Calculated properties

barysilite (Pb8MnSi6O21), T = 300 K by r²SCAN+U -> cubic forces at classical thermal displacements percent of harmonic 15, four phonon percent of heat carrying phonons scattering 19, tunnelling percent of conductivity 60
orthorhombic ZnBeTe2 (Pmc21), T = 600 K by r²SCAN+rVV10 -> cubic forces at classical thermal displacements percent of harmonic 27, four phonon percent of heat carrying phonons scattering 18, tunnelling percent of conductivity 1